First-principles data

At the derived from AMSET without the carriers' screening of phonons (r²SCAN's bands fitted to HSE06's, with spin-orbit coupling), and from the phonons' Boltzmann equation (r²SCAN+rVV10) level, triclinic OsW2Te4 (space group P1) shows a figure of merit zT at 600 K and optimal electron doping, with κ_l scaled from its 300 K value of 0.44.